| Compound | Symmetry | Method | Energy of formation [eV per atom] |
|---|---|---|---|
| Sr3LaCu4O8 | Pmc21 | r2SCAN+U | -2.1 |
| molybdenum chromium germanide (Mo3Cr3Ge2) | Pmm2, orthorhombic | r2SCAN meta-GGA | 0.0 |
| Ir2O3F | P21 | r2SCAN meta-GGA | -0.9 |
| barium phosphide (BaP) | P-6m2, hexagonal | DFT (PBEsol) | -1.0 |